Simulation summary

beta-gallium selenide [No. 194] | r2SCAN + SOC | undoped Seebeck coefficient (900 K): -138 μV/K
CaScAgAu [F-43m] | DFT-r2SCAN | volume: 21 Å³/atom
Ta4CoAl [No. 124] | DFT-r2SCAN | states at the Fermi level per eV per atom of its element (Ta 5d): 0.90 | states at the Fermi level per eV per atom of its element (Co 3d): 0.90 | states at the Fermi level per eV per atom of its element (Al 3p): 0.20
Cr(BF4)2(110) slab [No. 15], F termination above 3 F | r2SCAN+U | filled surface states above valence top: 0.54 eV | tensile surface stress averaged over directions: -0.1 N/m